{"compound": "Ca2Ta2O7", "space_group": "P21", "method": "G0W0 from r2SCAN (with r2SCAN's spin-orbit coupling added)", "calculated least direct gap by G0W0 with spin-orbit coupling [eV]": 5.66, "calculated excess of the least direct gap over the band gap by G0W0 with spin-orbit coupling [eV]": 0.03}